Computed values

crystal; symmetry; method; result
cubic BeCd3O4; P-43n; r2SCAN; bulk modulus 143 GPa
monoclinic AlSr2SbO5; P21; r2SCAN; "density 4.90 g/cm³; energy above competing phases 63 meV/atom; cohesive energy 5.38 eV/atom"
monoclinic Sr2GeSbAs; P21/m; r2SCAN+rVV10; "states at the Fermi level per eV per atom of its element (Sr 4d) 0.044; states at the Fermi level per eV per atom of its element (Ge 4s) 0.047; states at the Fermi level per eV per atom of its element (Ge 4p) 0.089; states at the Fermi level per eV per atom of its element (Sb 5s) 0.018; states at the Fermi level per eV per atom of its element (Sb 5p) 0.21; states at the Fermi level per eV per atom of its element (As 4s) 0.001"
Ni15Sb4As; P4/mmm; r2SCAN; magnetic moment 0.1 μB/atom
orthorhombic W3Ti; Immm; r2SCAN; "vibrational free energy (50 K) 33 meV/atom; vibrational free energy (100 K) 31 meV/atom; vibrational free energy (200 K) 14 meV/atom; vibrational free energy (298 K) -13 meV/atom; vibrational free energy (600 K) -139 meV/atom; vibrational free energy (1000 K) -365 meV/atom"
TlV4O10; P-1; r2SCAN+U; "elastic constant (C44) 22.3 GPa; elastic constant (C55) 17.0 GPa; elastic constant (C66) 52.0 GPa; elastic constant (C14) 1.5 GPa; elastic constant (C15) 3.4 GPa; elastic constant (C16) -8.6 GPa"
monoclinic Ga5Ni2Sc5; C2/m; r2SCAN; volume 17 Å³/atom
monoclinic AgLa2C2; C2/c; r2SCAN; "interband ε2 (0.5 eV) 25; interband ε2 (0.75 eV) 25; interband ε2 (1 eV) 24; interband ε2 (1.25 eV) 16; interband ε2 (1.5 eV) 16; interband ε2 (2 eV) 13"